Computed values

Q: What does GGA-PBEsol give for Na3SbTe4 (Pm-3m)?
A: The unit cell volume (8 atoms) is 236.5 Å³.

Task: estimate the PET-OMat-S (machine-learned potential) result for hexagonal MgTe (P6₃mc, no. 186).
Answer: cell volume V 276.2 Å³, number of atoms in the cell 8 and volume per atom 34.52 Å³

Task: estimate the HISS result for tetragonal Ag₂Au₂InSb (P4̄m2, no. 115).
Answer: cell volume (6 atoms) 135.0 Å³

Q: What does r²SCAN give for Zr4Ga2S (C2/m)?
A: The unit cell volume (Z = 2) is 273.1 Å³.

Q: What does MACE-MPA-0+D3(BJ) (machine-learned potential) give for GaAl4As5 (Imm2)?
A: The conventional cell volume is 456.0 Å³, the number of formula units Z is 2 and the volume per atom is 22.80 Å³.

Task: estimate the r2SCAN+rVV10 result for AgHgO2 (P21/c).
Answer: unit-cell volume 117.5 Å³ and number of formula units Z 2

Q: What does r2SCAN+rVV10 give for orthorhombic LiNbRb₂Te₄ (Fddd, no. 70)?
A: The unit cell volume is 2420 Å³ and the number of atoms in the cell is 64.

Task: estimate the r²SCAN result for hexagonal Rh₃Sc₂Sn₃ (P6₃/mcm, no. 193).
Answer: volume of the conventional unit cell 305.1 Å³, number of atoms in the cell 16 and volume per atom 19.07 Å³

Q: What does r²SCAN give for tetragonal CoMnNbTi (P4mm, no. 99)?
A: The unit-cell volume is 55.04 Å³, the number of atoms in the cell is 4 and the volume per atom is 13.76 Å³.

Task: estimate the DFT-LDA result for orthorhombic O₄PbW (Pnna, no. 52).
Answer: unit cell volume (24 atoms) 322.3 Å³

Q: What does r²SCAN give for TaNb5Si4 (P4/m)?
A: The conventional cell volume is 158.2 Å³, the number of formula units Z is 1 and the volume per atom is 15.82 Å³.

Task: estimate the r2SCAN+rVV10 result for hexagonal Al₃Hf₅ (P6₃/mcm, no. 193).
Answer: cell volume V (16 atoms) 319.2 Å³ and volume per atom 19.95 Å³

Q: What does rev-vdW-DF2 give for PbFCl-type CaHCl (P4/nmm)?
A: The unit cell volume (6 atoms) is 98.04 Å³.

Task: estimate the r²SCAN result for CaCdSnO4 (Imma).
Answer: unit-cell volume (28 atoms) 402.6 Å³

Q: What does rVV10 give for tetragonal As₄BeGe₂Mg (I4̄, no. 82)?
A: The volume of the conventional unit cell (16 atoms) is 373.3 Å³.

Q: What does r2SCAN+rVV10 give for hexagonal Cu₃La₃Pd₂ (P6̄2m, no. 189)?
A: The cell volume (Z = 1) is 172.3 Å³.

Task: estimate the r2SCAN+rVV10 result for rhombohedral Ca₂I₆Mn (R3̄, no. 148).
Answer: unit cell volume (hexagonal axes) 1024 Å³ and number of formula units Z 3

Task: estimate the r2SCAN+rVV10 result for α-CW.
Answer: cell volume (Z = 1) 20.72 Å³

Q: What does r2SCAN+U give for orthorhombic MnO₃V (Pna2₁, no. 33)?
A: The cell volume V (Z = 4) is 200.0 Å³.

Task: estimate the rev-vdW-DF2 result for TlBiSeI2 (P21/m).
Answer: unit cell volume (Z = 2) 375.5 Å³ and volume per atom 37.55 Å³

Task: estimate the PET-OMat-S (machine-learned potential) result for hexagonal CaHfNi₁₀ (P6/mmm, no. 191).
Answer: volume of the unit cell 156.8 Å³ and number of formula units Z 1

Task: estimate the r2SCAN+D3(BJ)-ATM result for B2 AsTh.
Answer: unit cell volume (Z = 1) 48.05 Å³

Q: What does GGA-PBEsol give for monoclinic Cd₄HgTe₅ (Cm, no. 8)?
A: The unit-cell volume is 685.9 Å³, the number of formula units Z is 2 and the volume per atom is 34.29 Å³.

Q: What does HSE give for α-BiNbO₄?
A: The unit-cell volume (Z = 4) is 335.8 Å³ and the volume per atom is 13.99 Å³.

Task: estimate the r²SCAN result for monoclinic CuIrO₃ (P2/m, no. 10).
Answer: volume of the unit cell (10 atoms) 112.1 Å³ and volume per atom 11.21 Å³

Task: estimate the r²SCAN result for Sr8PdAu2 (C2/m).
Answer: unit-cell volume (22 atoms) 929.3 Å³

Q: What does r2SCAN+rVV10 give for orthorhombic Br₂ITl₃ (Immm, no. 71)?
A: The cell volume V (12 atoms) is 455.8 Å³.

Task: estimate the PET-MAD-S 1.6 (machine-learned potential) result for CdBeHg2Te4 (I-42m).
Answer: volume of the unit cell (Z = 2) 505.8 Å³ and volume per atom 31.61 Å³

Q: What does PET-OMat-S (machine-learned potential) give for monoclinic CuNiO₂ (C2/m, no. 12)?
A: The unit-cell volume is 79.51 Å³, the number of atoms in the cell is 8 and the volume per atom is 9.938 Å³.

Task: estimate the MACE-MPA-0 (machine-learned potential) result for Sc2LuAlO6 (R3).
Answer: conventional cell volume (hexagonal axes, Z = 3) 345.4 Å³

Q: What does r²SCAN give for Cs2TlSc(BO3)2 (P21)?
A: The conventional cell volume (24 atoms) is 457.0 Å³.

Q: What does r²SCAN give for orthorhombic MoNaO₃ (Pnma, no. 62)?
A: The volume of the conventional unit cell (Z = 4) is 226.6 Å³.